Calculated properties

DFT (r2SCAN) predicts that co-substituted CuBi (Fe on 6/12 Cu sites, Zn on 1/12 Bi sites) (remark: it fails the test of stability) has a relative volume change upon formation from the pure elements of -3.30 %, an energy of formation ΔE_f of 0.175 eV/atom and an energy above competing phases of 0.19 eV/atom.
DFT (r2SCAN) predicts that CuBi has a relative volume change upon formation from the pure elements of -6.84 %, an energy of formation ΔE_f of 16.32 kJ/mol and an energy above competing phases of 16.4 kJ/mol.
DFT (r2SCAN) predicts that AgIn has a relative volume change upon formation from the pure elements of -4.88 %, an energy of formation ΔE_f of 9.76 kJ/mol and an energy above competing phases of 19.4 kJ/mol.
DFT (r2SCAN) gives NiSn with In substituted for 5 of the 10 Sn atoms (remark: it fails the test of stability) a relative volume change upon formation from the pure elements of -8.42 %, an energy of formation ΔE_f of -0.168 eV/atom and an energy above competing phases of 0.081 eV/atom.
DFT (r2SCAN) predicts that co-substituted CuSn (Ni on 3/10 Cu sites, Al on 5/10 Sn sites) (remark: it fails the test of stability) has a relative volume change upon formation from the pure elements of -3.18 %, an energy of formation ΔE_f of -0.1205 eV/atom and an energy above competing phases of 0.1703 eV/atom.
DFT (r2SCAN) gives CuAl a relative volume change upon formation from the pure elements of 0.0821 %, an energy of formation ΔE_f of -46.0 kJ/mol, an energy above competing phases of -6.4 kJ/mol, a modulus of elasticity of 196 GPa, an inverse volume compressibility of 127 GPa and a shear modulus of 79 GPa.
DFT (r2SCAN) gives Cu10Sn3 with Au on 4 of 20 Cu sites and Zn on 1 of 6 Sn sites a relative volume change upon formation from the pure elements of -6.22 %, an energy of formation ΔE_f of -0.0225 eV/atom and an energy above competing phases of 0.050 eV/atom.
DFT (r2SCAN) predicts that co-substituted Au2Pb (Fe on 6/16 Au sites, Ga on 2/8 Pb sites) (remark: it fails the test of stability) has a relative volume change upon formation from the pure elements of -1.45 %, an energy of formation ΔE_f of 0.0857 eV/atom and an energy above competing phases of 0.17 eV/atom.
DFT (r2SCAN) gives co-substituted Ag9In4 (Ni on 7/36 Ag sites, Sb on 3/16 In sites) (remark: it fails the test of stability) a relative volume change upon formation from the pure elements of -7.93 %, an energy of formation ΔE_f of -0.0289 eV/atom and an energy above competing phases of 0.073 eV/atom.
DFT (r2SCAN) gives co-substituted Fe3Sn2 (Pt on 5/12 Fe sites, Ga on 3/8 Sn sites) (remark: it fails the test of stability) a relative volume change upon formation from the pure elements of -3.69 %, an energy of formation ΔE_f of -0.2488 eV/atom and an energy above competing phases of 0.1585 eV/atom.
DFT (r2SCAN) gives Ni3Sn2 with Cu on 1 of 12 Ni sites a relative volume change upon formation from the pure elements of -13.93 %, an energy of formation ΔE_f of -0.2508 eV/atom and an energy above competing phases of 0.0031 eV/atom.
DFT (r2SCAN) gives Ag3Sb with Cu substituted for 4 of the 18 Ag atoms a relative volume change upon formation from the pure elements of -5.59 %, an energy of formation ΔE_f of 0.0858 eV/atom and an energy above competing phases of 0.086 eV/atom.
DFT (r2SCAN) predicts that PdSn4 with Ni substituted for 2 of the 4 Pd atoms has a relative volume change upon formation from the pure elements of -4.66 %, an energy of formation ΔE_f of -0.176 eV/atom and an energy above competing phases of 0.0073 eV/atom.
DFT (r2SCAN) predicts that Pd3Ga7 with Co substituted for 2 of the 6 Pd atoms has a relative volume change upon formation from the pure elements of -7.83 %, an energy of formation ΔE_f of -0.3167 eV/atom and an energy above competing phases of 0.0380 eV/atom.
DFT (r2SCAN) gives CuGa2 with Ni on 1 of 7 Cu sites and Al on 5 of 14 Ga sites a relative volume change upon formation from the pure elements of -4.70 %, an energy of formation ΔE_f of -0.142 eV/atom and an energy above competing phases of 0.041 eV/atom.
DFT (r2SCAN) gives co-substituted Cu5Sn4 (Au on 7/15 Cu sites, Zn on 6/12 Sn sites) a relative volume change upon formation from the pure elements of 1.44 %, an energy of formation ΔE_f of -0.110 eV/atom and an energy above competing phases of 0.032 eV/atom.